Simulation summary

crystal & symmetry & system & method & average outward displacement of the defect's nearest neighbors [Å] & largest displacement of a host atom [Å] \\
\hline
Ga$_{3}$Ti$_{2}$Hf$_{3}$ & P6$_{3}$/mcm & neutral Ti vacancy (V$_{\mathrm{Ti}}$), 32-atom supercell & LDA & -0.034 & 0.128 \\
AlScN$_{2}$ & P4/mmm & neutral N vacancy (V$_{\mathrm{N}}$) (next to 2 Al and 4 Sc), 32-atom supercell & r2SCAN & 0.056 & 0.123 \\
Sn$_{3}$Si$_{5}$Ge$_{8}$ & P1 & neutral Ge vacancy (V$_{\mathrm{Ge}}$) (site 5 of 8), 32-atom supercell & PBE & -0.524 & 2.075 \\
InGaO3 & R-3 & neutral In-on-Ga antisite, 40-atom cell & PBE & 0.118 & 0.154 \\
MgH2MoO5 & P-1 & neutral Mg vacancy, 36-atom cell & PBEsol & 0.001 & 1.980 \\